## In3GaAl2P6 (#115)
PET-OMAD-S+D3(BJ) (machine-learned potential) results
K_0: 78 GPa